Calculated properties

Formula & Space group & System & Method & Surface semilocal ionisation energy [eV] & Surface semilocal electron affinity [eV] \\
\hline
orthorhombic Sn₂Nb₂O₇ & Cmc2₁, no. 36 & (010) face, atoms: as cut & r2SCAN & 4.94 & 3.19 \\